Compound  Symmetry  Case  Method  Remark  Result
Mg$_2$Ge$_3$O$_8$  C2/m, No. 12  -  r²SCAN  -  calculated energy gap 4.10 eV
LiInWF$_6$  C2/c, No. 15  -  r2SCAN+U  -  E above hull 121 meV/atom; crystal density 4.71 g cm⁻³
CdPdTeO$_6$  P-31c, No. 163  -  r²SCAN  -  closest Te–O contact distance 1.94 Å; closest Pd–O contact distance 1.99 Å; closest Cd–O contact distance 2.31 Å
Mn$_2$CrSe$_6$  C2/m, No. 12  -  rev-vdW-DF2  -  avg. NN distance at the Se site (3 neighbors) 2.473 Å
Pt(111) on Ti-ended PbTiO3(100) (tetragonal perovskite structure)  -  -  r2SCAN+rVV10  this method failed a lab check: a work of adhesion's change between two substrates  W$_{sep}$ 1.26 J m⁻²; metal–substrate work of adhesion W$_a$ (not exceeding 2σ_metal) 1.26 J m⁻²; angle of contact 114 degrees
B2 TiBe  -  n-type carriers  r2SCAN with spin–orbit coupling  The undoped crystal's own electrons and holes change the coefficient by 10 μV/K or more up to 10²¹ per cm³ at 300 K, up to 10²¹ at 600 K and up to 10²¹ at 900 K, and the second set's often at heavier doping and lower temperature too. Those values, of which some even have their sign reversed, hang on the overlap, and on giving electrons and holes the same relaxation time. HSE06 gives these bands no gap  maximum PF/τ at 900 K 0.0074 ×10¹⁰ W/(m K² s)
a-ZrLaHfO$_x$ (Zr:La:Hf = 58:25:17)  -  -  r2SCAN+rVV10  a learned potential made the glass; this method failed its lab check; its conductivities tend to be low  Allen–Feldman thermal conductivity κ$_{AF}$ at T = 600 K 0.985 W/(m·K)
Bi$_2$GeS$_4$  R-3m, No. 166  -  r2SCAN+rVV10  -  E$_{exfol}$ 17.7 meV/Å^2; monolayer ionization potential 6.25 eV; areal magnetization of an isolated monolayer 0 μB per nm²; calculated monolayer E$_g$,dir − E$_g$ 0.24 eV; calculated band gap increase from bulk to freestanding monolayer 0.21 eV